DFT results

Crystal, Space group, Method, Result
ZrMo6P4, "P-6m2, #187", r2SCAN, unit cell volume (Z = 1) 163.1 Å³
V2MoO8, Cmm2, MACE-MPA-0 (machine-learned potential), unit cell volume 311.0 Å³; number of atoms in the cell 22
YBiCo2Se5, "P21/m, #11", r2SCAN+rVV10, volume of the unit cell (Z = 2) 466.9 Å³
RbLiO, "F-43m, #216", SevenNet-0 (machine-learned potential), volume of the unit cell (12 atoms) 228.8 Å³
In5AlN3As3, "P3m1, #156", PET-OMat-S (machine-learned potential), volume of the conventional unit cell (Z = 1) 255.6 Å³
RbPbPS4, P212121, r2SCAN, unit-cell volume 776.2 Å³; number of formula units Z 4; volume per atom 27.72 Å³
Ir2CoAl3, "P4/mmm, #123", r2SCAN+rVV10, volume of the unit cell 76.08 Å³; number of atoms in the cell 6; volume per atom 12.68 Å³
NaCl-type SnAs, -, PBEsol, unit cell volume 186.0 Å³; number of formula units Z 4
Pb4Sn3Te7, "R3m, #160", PBEsol, volume of the conventional unit cell (hexagonal axes) 1363 Å³; number of atoms in the cell 42
LaCu2Si2, "I4/mmm, #139", PBEsol, unit-cell volume (10 atoms) 165.7 Å³
MgAu5P, "P4/mmm, #123", r2SCAN, conventional cell volume 124.6 Å³; number of formula units Z 1; volume per atom 17.79 Å³
LuSi2, "P6/mmm, #191", r2SCAN, unit cell volume (3 atoms) 54.03 Å³